DFT results

Crystal  Symmetry  Case  Theory  Mixing energy [meV/atom]  Interaction parameter [eV per shared site]  Density [g/cm³]  Volume above Vegard's law [%]
HgS₀.₂₃₈Te₀.₇₆₂  P3₂21, No. 154  random-alloy phase  r2SCAN+rVV10  19.9  0.220  8.62  1.3